Calculations on ordered W0.5Mo0.5Te2 (P-6m2) with HSE06 yield a HSE06 hole complexity factor of 0.90, a hole density-of-states effective mass (HSE06) of 0.58 m0, a smallest principal hole effective mass (HSE06) of 0.52 m0, a HSE06 hole effective mass along the heaviest direction of 0.90 m0, a HSE06 minimum direct VB1–VB2 splitting near the VBM of 0.19 eV and an assured hole Fermi surface complexity factor (HSE06) of 0.9.